DFT results

RbCmS2 (P6_3/mmc, hexagonal) by r²SCAN+rVV10 -> total magnetization 0.00 μB per formula unit
NiGaCm3S7 (P6_3, hexagonal) by DFT (r2SCAN) -> total magnetization 0.00 μB per formula unit
Cm2O3 (P-3m1, trigonal) by DFT (r2SCAN) -> total magnetization 0.00 μB per formula unit
YbCmTe3 (Cmcm, orthorhombic) by r²SCAN+rVV10 -> total magnetization 6.33 μB per formula unit, saturation magnetisation μ_0M_s 0.46 T, DOS spin polarization at EF 65 %
Pa4CmO10 (R-3m) by DFT (r2SCAN) -> total magnetization 0.00 μB per formula unit